Computed values

Task: estimate the DFT-r2SCAN result for monoclinic Mg₂BeHg₉S₆Te₆ (No. 8).
Answer: volume of the unit cell (48 atoms) 1395 Å³

Task: estimate the DFT-r2SCAN result for tetragonal ErBrF₂ (No. 136).
Answer: unit-cell volume (Z = 4) 346.9 Å³

Task: estimate the revTPSS result for orthorhombic SiS2 (Ibam) (remark: it relaxed far from the starting structure).
Answer: cell volume (12 atoms) 475.0 Å³

Task: estimate the DFT-r2SCAN result for tetragonal WOCl₄ (No. 79).
Answer: unit-cell volume 302.9 Å³ and number of formula units Z 2

Task: estimate the DFT-PBE result for orthorhombic MnP (Pnma).
Answer: unit cell volume 95.77 Å³ and number of atoms in the cell 8

Q: What does PET-OMAD-S (machine-learned potential) give for orthorhombic TaVO₅ (No. 65)?
A: The volume of the conventional unit cell is 480.0 Å³, the number of formula units Z is 4 and the volume per atom is 17.14 Å³.

Q: What does DFT-PBEsol give for tetragonal Li₂CaOSe (No. 123)?
A: The volume of the conventional unit cell (5 atoms) is 75.78 Å³.

Task: estimate the SevenNet-l3i5 (machine-learned potential) result for cubic PtPdSi (No. 216).
Answer: unit-cell volume 188.2 Å³ and number of formula units Z 4

Q: What does DFT-r2SCAN give for tetragonal LiV₄O₅ (No. 87)?
A: The conventional cell volume (20 atoms) is 186.8 Å³.

Q: What does DFT-r2SCAN give for rhombohedral CaHgO₂ (No. 166)?
A: The volume of the conventional unit cell (hexagonal axes, 12 atoms) is 206.8 Å³.

Task: estimate the r2SCAN+SOC result for hexagonal SrCuSi (No. 194).
Answer: conventional cell volume 135.8 Å³ and number of atoms in the cell 6

Q: What does DFT-r2SCAN give for VC (P-6m2)?
A: The volume of the unit cell (2 atoms) is 18.59 Å³ and the volume per atom is 9.293 Å³.

Task: estimate the DFT-r2SCAN result for trigonal LiAlS₂ (No. 156).
Answer: unit cell volume 79.30 Å³, number of formula units Z 1 and volume per atom 19.82 Å³

Q: What does TPSS give for tetragonal ZrTiZnIn (No. 99)?
A: The unit cell volume (Z = 1) is 73.20 Å³.

Task: estimate the DFT-r2SCAN result for orthorhombic La₂Ga₂Ge (No. 63).
Answer: cell volume (Z = 4) 500.8 Å³ and volume per atom 25.04 Å³

Task: estimate the PET-OMat-S (machine-learned potential) result for orthorhombic HZnOF (No. 62).
Answer: conventional cell volume 158.3 Å³ and number of atoms in the cell 16